CaIn$_{6}$Sn$_{5}$ (Immm, No. 71) by r2SCAN -> unit cell volume 643.9 Å³, number of formula units Z 2
ScRhNiZn (F$\bar{4}$3m, No. 216) by r2SCAN -> unit cell volume (16 atoms) 225.8 Å³, volume per atom 14.11 Å³
Sc$_{3}$InAlN$_{5}$ (Imm2, No. 44) by PBE -> unit cell volume 225.7 Å³, number of formula units Z 2
VZnAl$_{2}$ (I$\bar{4}$m2, No. 119) by PET-OMAD-S (machine-learned potential) -> unit cell volume 112.7 Å³, number of atoms in the cell 8, volume per atom 14.09 Å³
Zr4RhFe (I422) by PBEsol -> unit cell volume (Z = 2) 225.0 Å³
Ga$_{2}$In$_{3}$N$_{4}$As (Imm2, No. 44) by MACE-MPA-0 (machine-learned potential) -> unit cell volume 321.4 Å³, number of formula units Z 2, volume per atom 16.07 Å³
TaAsP (C2/m, No. 12) by PBEsol -> unit cell volume 198.1 Å³, number of formula units Z 4
BiInAsSb (R3m) by PET-OMat-S (machine-learned potential) -> unit cell volume (hexagonal axes) 340.9 Å³, number of formula units Z 3, volume per atom 28.40 Å³
ZrTiS$_{4}$ (P$\bar{4}$m2, No. 115) by SevenNet-l3i5 (machine-learned potential) -> unit cell volume 121.7 Å³, number of atoms in the cell 6
Pt$_{5}$Ni (P4/mmm, No. 123) by PET-OMat-S (machine-learned potential) -> unit cell volume (6 atoms) 88.98 Å³
Ir$_{5}$CuAl$_{4}$ (P4/mmm, No. 123) by r2SCAN -> unit cell volume (10 atoms) 132.9 Å³
barium digermanide (BaGe$_{2}$) (R$\bar{3}$m, No. 166) by SCAN -> unit cell volume (hexagonal axes) 264.9 Å³, number of atoms in the cell 9
cubic perovskite BaPaO$_{3}$ by r2SCAN -> unit cell volume (5 atoms) 90.55 Å³
SiGe (Ama2, No. 40) by PBE+rVV10L -> unit cell volume 347.5 Å³, number of atoms in the cell 16
Gd$_{2}$ZrO$_{5}$ (P2$_{1}$/c, No. 14) by HSE06 -> unit cell volume (Z = 4) 442.2 Å³
K3NbO4 (Imm2) by LDA -> unit cell volume 321.1 Å³, number of formula units Z 2